ordered Hf0.75Ti0.25O2 (I-42m, No. 121), aluminum substituting for titanium, optimal growth conditions for forming the defect
functional: r²SCAN with HSE06 band edges
remark: further charges may be stable
formation energy at the VBM for charge state +3: -1.08 eV
formation energy at the VBM for charge state +2: -0.19 eV
formation energy at the VBM for charge state +1: 0.69 eV
formation energy at the VBM for charge state -1: 2.52 eV

V6AuSb (Pm-3)
functional: DFT-r2SCAN
remark: With all its spins parallel, the crystal lies 45 meV per spin above this order in r2SCAN, which is far less than in the model. So its spins don't follow the model, and none of these values can be relied on
site-averaged V spin moment (incl. induced contributions): 1.61 Bohr magnetons